Simulation summary

| Compound | Space group | System | Method | Remark | Result |
|---|---|---|---|---|---|
| AgMg2InS4 | I-42m | Mg on In's site | r2SCAN with HSE06 band edges | - | unpaired electron count at charge +1 0.00; unpaired electron count at charge 0 1; unpaired electron count at charge -1 0.00 |
| Cu2CdGeTe4 | I-42m | Sb substitutional on Ge | r2SCAN+rVV10 with HSE06 band edges | - | unpaired electron count at charge +1 0.00; unpaired electron count at charge 0 1 |
| K2NiF4-type Ca2GeO4 | - | Ni substitutional on Ge | r2SCAN with HSE06 band edges | further charges may be stable | unpaired electron count at charge 0 0.00; unpaired electron count at charge -1 1; unpaired electron count at charge -2 2 |
| 2H-WS2 | P63/mmc | interstitial W | r2SCAN+rVV10 with HSE06 band edges | - | unpaired electron count at charge +3 3; unpaired electron count at charge +2 2; unpaired electron count at charge +1 1; unpaired electron count at charge 0 0.00; unpaired electron count at charge -1 1; unpaired electron count at charge -2 0.00 |
| AuAlSe2 | Ibam | Ni on Al's site | r2SCAN+rVV10 with HSE06 band edges | - | unpaired electron count at charge -1 2; unpaired electron count at charge -2 1 |
| BaZr(BO3)2 | R-3 | La substitutional on Ba | r2SCAN with HSE06 band edges | further charges may be stable | unpaired electron count at charge +1 0.00; unpaired electron count at charge 0 1 |
| Ca2(Se2O5)(SeO3) | P-1 | Li at an interstitial site | r2SCAN with HSE06 band edges | further charges may be stable | unpaired electron count at charge +1 0.00; unpaired electron count at charge 0 1 |
| Cu2O3 | Fdd2 | interstitial Cu | r2SCAN with HSE06 band edges | further charges may be stable | unpaired electron count at charge +3 0.00; unpaired electron count at charge +2 1 |